Computed values

At the r2SCAN+rVV10 level, MgSe [P6₃/m] shows an E_above_hull of 120 meV per atom, an E_coh of 3.61 eV per atom and a crystal density of 2.73 g/cm^3. In experiments on MgSe (phase not stated), the cohesive energy is 662 kJ/mol, or 3.43 eV per atom (heats of formation) and the density is 4.268 g/cm³.
At the r2SCAN+rVV10 level, Ba₂RhIrSi₂ [P-4m2] shows an E_above_hull of 0.0 meV per atom, an E_coh of 5.42 eV per atom, a crystal density of 6.28 g/cm^3 and a spin-orbit-corrected formation energy per atom of -0.817 eV per atom.
At the DFT-r2SCAN level, RbAl(SO₄)₂ [C2/m] shows an E_above_hull of 0.0 meV per atom, an E_coh of 4.81 eV per atom and a crystal density of 3.07 g/cm^3.
According to r2SCAN+rVV10, CrPSe₃S [C2/m] has an E_above_hull of 12 meV per atom, an E_coh of 3.54 eV per atom and a crystal density of 4.34 g/cm^3.
According to r2SCAN+U, K₂CrF₅ [Pnma] has an E_above_hull of 0.0 meV per atom and a crystal density of 3.18 g/cm^3.
According to DFT-r2SCAN, Cs₂RbScF₆ [I4/m] has an E_above_hull of 0.0 meV per atom, an E_coh of 4.71 eV per atom and a crystal density of 4.12 g/cm^3.
According to r2SCAN+rVV10, ErTmGeI₂ [R3m] (remark: 4f levels left out) has an E_above_hull of 0.0 meV per atom, a crystal density of 7.04 g/cm^3 and a spin-orbit-corrected formation energy per atom of -1.394 eV per atom.
At the r2SCAN+rVV10 level, Sr2CeThAs4 [P2/m] shows an E_above_hull of 1 meV per atom, an E_coh of 4.92 eV per atom, a crystal density of 6.09 g/cm^3 and a spin-orbit-corrected formation energy per atom of -1.567 eV per atom.
According to r2SCAN+U, Sr₂ZrVO₆ [P-1] has an E_above_hull of 20 meV per atom and a crystal density of 5.41 g/cm^3.
At the r2SCAN+U level, BaMoF5 [C2/c] shows an E_above_hull of 45 meV per atom and a crystal density of 3.98 g/cm^3.
At the r2SCAN+U level, Mn₃OF₅ [P2/m] shows an E_above_hull of 46 meV per atom and a crystal density of 4.09 g/cm^3.
At the DFT-r2SCAN level, Y2MgHfO6 [P21/c] shows an E_above_hull of 37 meV per atom, an E_coh of 6.99 eV per atom, a crystal density of 6.54 g/cm^3 and a spin-orbit-corrected formation energy per atom of -3.657 eV per atom.
According to DFT-r2SCAN, Ca2Mn2O2SeS [Cm] has an E_above_hull of 0.0 meV per atom, an E_coh of 4.88 eV per atom and a crystal density of 3.68 g/cm^3.
At the DFT-r2SCAN level, Li₃GaAl₂O₆ [C2/m] shows an E_above_hull of 21 meV per atom, an E_coh of 5.35 eV per atom and a crystal density of 4.02 g/cm^3.
According to r2SCAN+rVV10, SrCa₅Te₆ [C2/m] has an E_above_hull of 6 meV per atom, an E_coh of 4.28 eV per atom, a crystal density of 4.45 g/cm^3 and a spin-orbit-corrected formation energy per atom of -1.931 eV per atom.
According to r2SCAN+U, BiMg₂CrO₆ [Cmcm] has an E_above_hull of 58 meV per atom, a crystal density of 5.10 g/cm^3 and a spin-orbit-corrected formation energy per atom of -2.162 eV per atom.
According to r2SCAN+rVV10, C₂₈H₂₄Cd₂N₆O₁₂ [P-1] has an E_above_hull of 274 meV per atom, an E_coh of 4.99 eV per atom and a crystal density of 2.08 g/cm^3.
According to r2SCAN+U, Sr2PuO4 [Pbam] has an E_above_hull of 0.0 meV per atom and a crystal density of 7.08 g/cm^3.
At the r2SCAN+rVV10 level, CuAuI₂ [Pm] shows an E_above_hull of 92 meV per atom, an E_coh of 2.76 eV per atom, a crystal density of 7.31 g/cm^3 and a spin-orbit-corrected formation energy per atom of -0.022 eV per atom.
At the DFT-r2SCAN level, Ra₂MgNpO₆ [Fm-3m] shows an E_above_hull of 0.0 meV per atom, an E_coh of 5.76 eV per atom, a crystal density of 8.84 g/cm^3 and a spin-orbit-corrected formation energy per atom of -3.181 eV per atom.
At the DFT-r2SCAN level, Cr4O2SeS [Pm] shows an E_above_hull of 161 meV per atom, an E_coh of 4.40 eV per atom and a crystal density of 4.94 g/cm^3.
According to DFT-r2SCAN, NaLiTb₂Se₄ [Imma] (remark: 4f levels left out) has an E_above_hull of 8 meV per atom and a crystal density of 5.60 g/cm^3.
According to DFT-r2SCAN, CaPdF₄ [I4/mcm] has an E_above_hull of 8 meV per atom, an E_coh of 4.44 eV per atom and a crystal density of 4.59 g/cm^3. In the lab, CaPdF4 (I4/mcm) shows a density of 4.58 g/cm³ (KBrF4 type, X-ray).
At the DFT-r2SCAN level, Mg3VN3 [Cmcm] shows an E_above_hull of 43 meV per atom, an E_coh of 4.46 eV per atom and a crystal density of 3.31 g/cm^3.
According to r2SCAN+rVV10, ErICl₂ [C2/m] (remark: 4f levels left out) has an E_above_hull of 11 meV per atom, a crystal density of 4.55 g/cm^3 and a spin-orbit-corrected formation energy per atom of -2.310 eV per atom.
According to r2SCAN+rVV10, C₁₆H₁₃NO₅ [P-1] has an E_above_hull of 344 meV per atom, an E_coh of 5.09 eV per atom and a crystal density of 1.55 g/cm^3.
According to DFT-r2SCAN, Li₃Tb₂ErSe₆ [C2/m] (remark: 4f levels left out) has an E_above_hull of 0.0 meV per atom and a crystal density of 5.87 g/cm^3.
At the r2SCAN+rVV10 level, Pd₂VTe₆ [C2/m] shows an E_above_hull of 63 meV per atom, an E_coh of 3.56 eV per atom, a crystal density of 7.45 g/cm^3 and a spin-orbit-corrected formation energy per atom of -0.352 eV per atom.
According to r2SCAN+U, Ti(SO₃)₂ [P2₁/c] has an E_above_hull of 62 meV per atom and a crystal density of 2.90 g/cm^3.
According to r2SCAN+U, CsRbFeF₆ [I-4m2] has an E_above_hull of 8 meV per atom and a crystal density of 3.83 g/cm^3.
At the DFT-r2SCAN level, YSi₃N₅ [P2₁2₁2₁] shows an E_above_hull of 31 meV per atom, an E_coh of 6.11 eV per atom and a crystal density of 3.97 g/cm^3.
At the r2SCAN+rVV10 level, BaSr2MgBr8 [P2/m] shows an E_above_hull of 92 meV per atom, an E_coh of 3.84 eV per atom and a crystal density of 3.84 g/cm^3.